{"compound": "Tl4SrCl6", "space_group": "R-3c", "method": "r2SCAN+rVV10", "energy above hull [meV/atom]": 55, "cohesive energy [eV/atom]": 3.38, "density [g/cm³]": 5.48, "formation energy with spin-orbit coupling [eV/atom]": -1.565}
{"compound": "La2MoO6", "space_group": "I41/acd", "system": "F on O's site, site 16e at 0.24 0 0.25, in the growth that favours it most", "method": "r2SCAN with HSE06 band edges", "remark": "further charges may be stable", "formation energy with Fermi level at valence band top (charge +1) [eV]": -2.94}